Calculated properties

1. tetragonal TiNbVBi [I4/mmm, #139]: OFR2 unit cell volume (Z = 4) 285.7 Å³
2. monoclinic vanadium diselenide [C2/m, #12]: r2SCAN+rVV10 unit cell volume (6 atoms) 126.2 Å³
3. alpha-iron: optB86b-vdW unit cell volume 22.04 Å³, number of atoms in the cell 2
4. hexagonal Ni2ZrSi [P63/mmc, #194]: r2SCAN unit cell volume 109.8 Å³, number of atoms in the cell 8